Calculated properties

When Al<sub>2</sub>N<sub>4</sub>ScY (space group R-3m) is calculated with DFT-PBEsol, the orientationally averaged effective hole mass (harmonic average) is 0.458 m₀, the shear modulus (VRH average) is 127.9 GPa, the E<sub>Hill</sub> is 319.8 GPa, the C<sub>11</sub> is 403.1 GPa and the C<sub>12</sub> is 133.6 GPa.
When ordered CdS<sub>0.5</sub>Se<sub>0.5</sub> (space group P-4m2) (biaxial ε<sub>∥</sub> = -0.8%, (001) plane) is calculated with revTPSS, the orientationally averaged effective hole mass (harmonic average) is 0.239 m₀, the strain energy is 0.521 meV per atom and the mean in-plane stress (negative in compression) is -0.294 GPa.
When ordered Si<sub>0.75</sub>Ge<sub>0.25</sub>O<sub>2</sub> (space group Pmmm) (+0.5% axial strain in the [100] direction) is calculated with DFT-PBEsol, the orientationally averaged effective hole mass (harmonic average) is 1.240 m₀, the strain energy is 0.319 meV per atom and the stress along the uniaxial loading direction (positive for tension) is 2.698 GPa.
We ran mBJ on beta-cristobalite SiO2 (space group I-42d) (remark: doubtful) and found that its orientationally averaged effective hole mass (harmonic average) is 3.849 m₀.
We ran LAK on rutile MgF2 (space group P42/mnm) (+2% uniaxial strain along [001], other dimensions held) and found that its orientationally averaged effective hole mass (harmonic average) is 2.943 m₀, its strain energy is 2.341 meV per atom and its stress along the uniaxial loading direction (positive for tension) is 4.170 GPa.
We ran DFT (LDA) on AlAsBN (space group R3m) (remark: doubtful: the gap is so narrow that the bands may be inverted) and found that its orientationally averaged effective hole mass (harmonic average) is 0.313 m₀.
We ran GFN1-xTB (tight binding) on Ge3Si13 (space group Cm) (+1% uniaxial strain along [100]) and found that its orientationally averaged effective hole mass (harmonic average) is 0.257 m₀, its strain energy is 0.918 meV per atom and its stress along the uniaxial loading direction (positive for tension) is 1.316 GPa.
When O<sub>4</sub>TaTl<sub>3</sub> (space group I-43m) is calculated with DFT-PBEsol, the orientationally averaged effective hole mass (harmonic average) is 1.408 m₀.